## orthorhombic KCd₂F₅ (Immm)
PBEsol results
unit-cell volume: 234.0 Å³
number of formula units Z: 2

## orthorhombic AgICl₂ (Ibam)
r²SCAN+D4 results
unit-cell volume: 497.4 Å³
number of atoms in the cell: 16

## rhombohedral SrSc₂NbO₆ (R32)
PBEsol results
unit-cell volume (hexagonal axes): 377.3 Å³
number of formula units Z: 3

## rhombohedral SnGeSTe (R3m)
LDA results
unit-cell volume (hexagonal axes): 299.3 Å³
number of formula units Z: 3

## Ge5SSe2Te2 (Imm2)
PET-MAD-S 1.6 (machine-learned potential) results
unit-cell volume: 494.3 Å³
number of formula units Z: 2
volume per atom: 24.72 Å³

## orthorhombic Fe₄O₂(O₃)(AsO₄)₃(O₂)₂ (Cmm2)
r²SCAN+U results
unit-cell volume (56 atoms): 1043 Å³

## monoclinic Ga₂Sb₂Se₃Te₃ (P2/m)
r²SCAN+D3(BJ) results
unit-cell volume: 272.3 Å³
number of atoms in the cell: 10

## Mn3Co3Si2 (R3m)
PET-OMat-S (machine-learned potential) results
unit-cell volume (hexagonal axes, Z = 3): 266.9 Å³
volume per atom: 11.12 Å³

## zincblende SiGe
SevenNet-l3i5 (machine-learned potential) results
unit-cell volume: 174.9 Å³
number of formula units Z: 4

## CuSbS3 (Cc)
r²SCAN+rVV10 results
unit-cell volume (20 atoms): 451.4 Å³

## monoclinic GaAl₃As₂PSb (Cm)
PBEsol results
unit-cell volume: 377.7 Å³
number of formula units Z: 2

## monoclinic Ba₂SmMoO₆ (C2/m)
r²SCAN+U results
unit-cell volume (Z = 2): 307.6 Å³